Calculated properties

Hg2ZnTe3 (space group Cc), holes by r2SCAN+SOC (remark: The undoped crystal's own electrons and holes change the coefficient by 10 μV/K or more up to 10¹⁹ per cm³ at 300 K, up to 10¹⁹ at 600 K and up to 10²⁰ at 900 K, and the second set's often at heavier doping and lower temperature too. Those values, of which some even have their sign reversed, hang on the gap, and on giving electrons and holes the same relaxation time. r2SCAN usually makes a gap too narrow. HSE06 gives these bands a gap of 0.38 eV) -> Seebeck coefficient at 300 K (doping 1e+18 per cm³) 14 μV/K, Seebeck coefficient at 300 K (doping 1e+19 per cm³) 212 μV/K, Seebeck coefficient at 300 K (doping 1e+20 per cm³) 89 μV/K, Seebeck coefficient at 300 K (doping 1e+21 per cm³) 28 μV/K